Simulation summary

Ni8Li (I4/mmm, #139) / HSE / unit cell volume: 199.0 Å³ / number of atoms in the cell: 18
SrEuN (R3m) / r²SCAN+rVV10 / cell volume V (hexagonal axes, 9 atoms): 241.1 Å³
Y2ScAl3N6 (Pmmm, #47) / GGA-PBE / conventional cell volume: 138.6 Å³ / number of formula units Z: 1
V3SiN (Cmcm) / r²SCAN / cell volume (Z = 4): 224.8 Å³
Sc2Zn3In3 (Pm, #6) / r²SCAN / unit cell volume (8 atoms): 155.2 Å³ / volume per atom: 19.40 Å³
LaZr8 (I4/mmm) / PET-OMAD-S (machine-learned potential) / conventional cell volume (18 atoms): 418.6 Å³
K2Na2PoS (P4/nmm, #129) / r²SCAN / volume of the unit cell: 375.9 Å³ / number of atoms in the cell: 12 / volume per atom: 31.33 Å³
TiAlC2 (P-6m2, #187) / GGA-PBEsol / unit cell volume: 46.38 Å³ / number of formula units Z: 1